Simulation summary

r2SCAN meta-GGA gives V5Si3 [I4/mcm] a worst-axis ρ_0λ of 26.8 ×10⁻¹⁶ Ω m². r2SCAN meta-GGA predicts that La2Ni4Ga3Ge [P-4m2] has a worst-axis ρ_0λ of 28.0 ×10⁻¹⁶ Ω m². r2SCAN meta-GGA gives Sr2Ni3CuGe4 [P-4m2] a worst-axis ρ_0λ of 25.0 ×10⁻¹⁶ Ω m². r2SCAN+rVV10 gives Y4Te5Se [C2/m] a worst-axis ρ_0λ of 956 ×10⁻¹⁶ Ω m². r2SCAN meta-GGA predicts that CaHfRu6B4 [Pmmm] has a worst-axis ρ_0λ of 19.6 ×10⁻¹⁶ Ω m². r2SCAN meta-GGA predicts that Mg2Fe3Sn [R-3m] has a worst-axis ρ_0λ of 30.8 ×10⁻¹⁶ Ω m². r2SCAN meta-GGA predicts that SrCa2LaCo [P4/mmm] has a worst-axis ρ_0λ of 50.4 ×10⁻¹⁶ Ω m² and a spin polarization P of the electric current of -9 %. r2SCAN+rVV10 predicts that DyNpPo4 [Imm2] has a worst-axis ρ_0λ of 112 ×10⁻¹⁶ Ω m² and a spin polarization P of the electric current of -21 %. r2SCAN meta-GGA predicts that EuGe2 [Cmmm] has a worst-axis ρ_0λ of 27.6 ×10⁻¹⁶ Ω m². r2SCAN+rVV10 gives Ni3Bi2 [P-3m1] a worst-axis ρ_0λ of 15.1 ×10⁻¹⁶ Ω m². r2SCAN meta-GGA gives HfCu2Au8 [C2/m] a worst-axis ρ_0λ of 24.9 ×10⁻¹⁶ Ω m². r2SCAN meta-GGA predicts that Zr3BS2 [C2/m] has a worst-axis ρ_0λ of 56.1 ×10⁻¹⁶ Ω m². r2SCAN meta-GGA gives YAu4Sn2 [R-3m] a worst-axis ρ_0λ of 18.6 ×10⁻¹⁶ Ω m². r2SCAN meta-GGA predicts that MnIrZn4 [Cmcm] has a worst-axis ρ_0λ of 60.6 ×10⁻¹⁶ Ω m².